Computed values

| compound | space group | case | functional | remark | result |
|---|---|---|---|---|---|
| Ta3O8 | #51 | - | r2SCAN meta-GGA | - | magnetisation μ0M 0.079 T; DOS spin polarization at EF -87 % |
| Ra2ScO3Cl | #129 | - | r2SCAN meta-GGA | - | principal EFG component Vzz at the Sc site 3.82 ×10²¹ V/m²; quadrupole asymmetry parameter for scandium 0.00; unsigned quadrupole coupling constant (QCC) of Sc 20.3 MHz; highest pure quadrupole resonance frequency of scandium 4.35 MHz; principal EFG component Vzz at the Cl site 1.74 ×10²¹ V/m²; quadrupole asymmetry parameter for chlorine 0.00 |
| HfO2/largely disordered PbZr interface, with 2 O/nm² at the interface | - | - | r2SCAN meta-GGA | a learned potential made the glass | workfunction of the detached gate metal 4.028 eV; unrelaxed Wad 2.634 J/m² |
| CaYCo2N2 | #115 | double counting: following, bands: r2scan, kelvin: 600 | r2SCAN+DMFT at 600 K, paramagnetic | - | DMFT gap in the paramagnetic phase 0.0 eV; largest long-lived local moment along one axis in paramagnetic DMFT 0.70 Bohr magnetons; maximum root-mean-square z component of the instantaneous local moment in DMFT 1.54 Bohr magnetons |
| Fe7Sn | #229 | - | r2SCAN meta-GGA | - | volume 12.8 A^3/atom |
| RbZnCrF6 | #149 | - | rMGGAC | - | computed VBM–CBM gap 4.04 eV |
| DyOs2Si2 | #139 | - | r2SCAN meta-GGA | - | CIELAB lightness L* 67; CIELAB a* 2; CIELAB b* 1; chroma in the CIE L*a*b* colour space 2 |
| CsNaSe | #129 | - | r2SCAN+rVV10 | - | ∂Eg/∂p 174 meV/GPa; computed V(dE_g/dV) -3.75 eV; computed direct band gap deformation potential ∂Eg,dir/∂ln V -4.18 eV; K 21.5 GPa |